Computed values

PBEsol+DMFT gives MoKCs2Cl6 [Fm-3m, cubic] a largest paramagnetic-state d-shell local moment at long times of 2.825 μ_B and a highest instantaneous on-site magnetic moment of the d electrons of 3.007 μ_B. r2SCAN meta-GGA gives Sn2Rh2Sr [I4/mmm, tetragonal] a Vzz at the Sn nucleus of 8.32 ×10²¹ V/m² and a (Vxx − Vyy)/Vzz at the Sn site of 0.00. SevenNet-l3i5 (machine-learned potential) gives SnZn2La3 [P4/mmm, tetragonal] a formation energy of -0.5 eV atom⁻¹. r2SCAN meta-GGA gives Sc4RhPd2Ga [R-3m] an atomic volume of 18 Å3/atom. rev-vdW-DF2 predicts that SnTi3S8 [R-3m] has a formation energy of -1.2 eV atom⁻¹. r²SCAN+rVV10 gives BAsO3Se [P21, monoclinic] a theoretical density of 3.54 g/cm3, an energy relative to the most stable decomposition products of 30 meV atom⁻¹ and a cohesive energy of the solid of 5.02 eV atom⁻¹. r²SCAN+rVV10 predicts that R-3c Zr3O(0001) on R32 Ni3S2(10-11) has an ideal work of separation of 3.72 J/m², a minimum interfacial distance of 2.47 Å and a contact potential difference Φ(film) − Φ(substrate) of -0.30 eV. r²SCAN with HSE06 band edges predicts that an antimony dopant on a molybdenum site (SbMo) in Mo2O11P2 [Pnma, orthorhombic] (site 4c at -0.0 0.25 0.22) has an unpaired electron count at charge +2 of 1, an unpaired electron count at charge +1 of 0.00, an unpaired electron count at charge 0 of 1 and an unpaired electron count at charge -1 of 0.00. r²SCAN+U gives Rh2O3(II)-type iron(III) oxide [Pbcn, orthorhombic] an average atomic basin volume of iron from Bader analysis of 7.7 Å3 and an average atomic basin volume of oxygen from Bader analysis of 11.3 Å3. HSE06 hybrid DFT gives Tl2SeO4 [P212121] a theoretical min. direct gap of 4.64 eV, a theoretical band gap in the presence of spin-orbit coupling of 4.42 eV and a theoretical minimum vertical band gap in the presence of SOC of 4.47 eV. r2SCAN meta-GGA gives Pt2Co [I4/mmm, tetragonal] a near-Fermi-level density of states (DOS, window half-width ≈ 0.2 eV) of 0.667 states/eV per atom, a Fermi-surface average of vF of 5.480 10⁵ m/s, a near-EF spin polarization of -48.88 % and a highest spin moment of any atom of 2.243 μ_B. r²SCAN with HSE06 band edges gives an oxygen-site vacancy (VO) in Ti7LiCs3O16 [P1, triclinic] (site 1a at 0.15 0.44 0.23, in the growth that favours it most) (remark: further charges may be stable) an energy of defect formation with the Fermi level at the gap centre of -1.88 eV. r²SCAN+rVV10 with HSE06 band edges gives interstitial Sr in Sr3AlP3 [Cmce] (in the growth that favours it most) (remark: further charges may be stable) an E_f(q = +2, EF = E_VBM) of 0.60 eV, an E_f(q = +1, EF = E_VBM) of 2.26 eV and an E_f(q = 0, EF = E_VBM) of 4.02 eV. revTPSS predicts that the (001) surface of K2Pd3Te4 [Fmmm] (13.5 Å film) has a surface electron affinity χ of 3.0 eV. DFT (PBEsol) predicts that InB3N4 [Amm2, orthorhombic] (-0.75% biaxial strain in the (010) plane) has an atomic volume of 10 Å3/atom. r2SCAN meta-GGA predicts that GaAlPBi [P-4m2, tetragonal] (remark: doubtful: the gap is so narrow that the bands may be crossed or inverted) has a theoretical VBM–CBM gap of 0.1 eV. HSE06 hybrid DFT gives PbCs2F2I4 [I4/mmm, tetragonal] an atomic volume of 43 Å3/atom. HSE06 hybrid DFT predicts that vanadium antimonate [I41/amd, tetragonal] has a theoretical VBM–CBM gap of 2.3 eV. r2SCAN meta-GGA gives InAu2AgMg2Y3 [Amm2, orthorhombic] an In 5s electron count per atom (filled states) of 1.3, a centre of gravity of the occupied In 5s states with respect to the Fermi energy of -5.80 eV, an In 5p electron count per atom (filled states) of 2.8 and a centre of gravity of the occupied In 5p states with respect to the Fermi energy of -2.30 eV. r2SCAN meta-GGA predicts that Sc2AsTe [R-3m, rhombohedral] has a real part ε1 of the complex permittivity for 633 nm light of 6.6 and an imaginary dielectric function ε2(633 nm) of 7.9. DFT (PBEsol) predicts that Cu3RuMg4 [P4/mmm, tetragonal] has a C33 of 122.3 GPa, a C44 of 72.59 GPa, a νH of 0.308, a polycrystalline longitudinal sound velocity of 5.107 km s⁻¹, a vt (polycrystal) of 2.689 km s⁻¹ and a θD from the mean sound velocity of 363.9 K. r²SCAN + spin-orbit coupling gives holes in zinc thioaluminate [Fd-3m, cubic] a thermoelectric power at room temperature and a carrier density of 1e+18 cm⁻³ of 690 μV/K, a thermoelectric power at room temperature and a carrier density of 1e+19 cm⁻³ of 492 μV/K, a thermoelectric power at room temperature and a carrier density of 1e+20 cm⁻³ of 294 μV/K and a thermoelectric power at room temperature and a carrier density of 1e+21 cm⁻³ of 108 μV/K. r2SCAN meta-GGA predicts that Ta3Nb4Co6 [R-3m] has a formation energy of -0.1 eV atom⁻¹. r2SCAN meta-GGA gives In3Au2AgYCa2 [Amm2, orthorhombic] a CIELAB lightness L* of 81, a CIELAB a* of 3, a color parameter b* of 9 and a chroma C* of 10. r2SCAN meta-GGA gives zirconium(IV) nitride [R-3m, rhombohedral] a root-mean-square displacement of zirconium along the c axis at 298 K of 0.068 Å, a 298 K rms displacement ⟨u_⊥c²⟩^(1/2) of zirconium atoms of 0.070 Å, a root-mean-square displacement of nitrogen along the c axis at 298 K of 0.073 Å and a 298 K rms displacement ⟨u_⊥c²⟩^(1/2) of nitrogen atoms of 0.074 Å. r2SCAN meta-GGA gives In5Zn3Sr2 [Ibam, orthorhombic] a formation energy of -0.4 eV atom⁻¹. r2SCAN meta-GGA predicts that ZnAu2La8 [C2/m, monoclinic] has a Vzz at the Zn nucleus of -1.66 ×10²¹ V/m², a (Vxx − Vyy)/Vzz at the Zn site of 0.09, an absolute value of the nuclear quadrupole coupling constant of zinc of 4.90 MHz and a position of the highest-frequency peak in the zinc NQR spectrum of 1.47 MHz. r²SCAN+U predicts that Co3O7P [R3m, rhombohedral] has a me* in the ab plane of 19 m₀. r²SCAN+rVV10 predicts that amorphous In0.64Hf0.19Si0.17O1.68 (remark: a learned potential made the glass; this method failed its lab check; its conductivities tend to be low) has an AF thermal conductivity at 100 K of 0.398 W m⁻¹ K⁻¹, an AF thermal conductivity at 150 K of 0.518 W m⁻¹ K⁻¹, an AF thermal conductivity at 200 K of 0.600 W m⁻¹ K⁻¹, an AF thermal conductivity at 250 K of 0.657 W m⁻¹ K⁻¹, an AF thermal conductivity at 400 K of 0.747 W m⁻¹ K⁻¹ and an AF thermal conductivity at 500 K of 0.774 W m⁻¹ K⁻¹. r²SCAN+rVV10 gives LuKCs2Sb2 [Ibam, orthorhombic] an average atomic basin volume of cesium from Bader analysis of 45.0 Å3, an average atomic basin volume of potassium from Bader analysis of 23.1 Å3, an average atomic basin volume of lutetium from Bader analysis of 19.6 Å3 and an average atomic basin volume of antimony from Bader analysis of 62.7 Å3. r²SCAN+rVV10 predicts that In2RaPo4 [I422, tetragonal] has an electron DOS effective mass of 0.20 m₀, a conduction band effective density of states Nc at room temperature of 2.3e+18 cm⁻³, an energy difference between the first and second conduction bands of 1.86 eV, a mh* of 0.29 m₀, a valence band DOS mass of 0.52 m₀ and a NV (300 K) of 9.5e+18 cm⁻³. r²SCAN+rVV10 with HSE06 band edges predicts that a boron-site vacancy (VB) in BaB2Se4 [Cccm, orthorhombic] has a ZPL of the conduction-band-to-defect transition (initial charge state 0) of 1.47 eV, a Franck–Condon relaxation energy on electron trapping by the 0 charge state of 0.80 eV, a mean energy of the phonons coupled to electron capture by a center of charge 0 of 22 meV, a lower limit on the Huang–Rhys factor for electron capture by a center of charge 0 of 36.0, a classical barrier for nonradiative electron capture in the 0 charge state of 0.14 eV and a luminescence band maximum for radiative capture of an electron by the defect with charge 0 of 0.67 eV.